First-principles data

Formula  Symmetry  Theory  Remark  Energy of formation [eV/atom]
ZnTa2O6  P42/mnm  BLYP  -  -2.7
CaYPd$_{5}$AsP  P4mm  DFT-PBEsol  -  -0.8
KCd$_{2}$InSe$_{2}$S$_{2}$  Fmm2  r2SCAN+D3(BJ)  doubtful: it includes the strain energy of another functional's geometry  -0.9
RbIBr$_{2}$  P6$_{3}$/mmc  rSCAN  doubtful: it includes the strain energy of another functional's geometry  -1.2
Pd3Pb2Te2  Pmmn  DFT-r2SCAN  -  -0.4
Zr3Te4S2  P3m1  r2SCAN+rVV10  -  -1.3
Mn$_{2}$AlB$_{2}$ MAB phase  -  DFT (LDA)  doubtful: it includes the strain energy of another functional's geometry  -0.5
MgTaCo$_{2}$  Fm-3m  LAK  -  0.0